When Ni2InGa2 (0001) in P-3m1 (9.7 Å thick film) is calculated with PBEsol, the work function is 4.6 eV.